Computed values

crystal; symmetry; method; result
Al₂Ga₂Co₃; No. 166; r2SCAN meta-GGA; "energy above hull 92 meV/atom; cohesive energy 4.17 eV/atom; states at Fermi level 0.46 per eV per atom; unenhanced Sommerfeld coefficient 7.63 mJ/(mol K²); density 6.81 g/cm³"
Al₃Pt₂NiZr₂Hf; No. 38; r2SCAN meta-GGA; "energy above hull 4 meV/atom; cohesive energy 5.93 eV/atom; states at Fermi level 0.22 per eV per atom; unenhanced Sommerfeld coefficient 4.68 mJ/(mol K²); density 9.66 g/cm³; formation energy with spin-orbit coupling -0.983 eV/atom"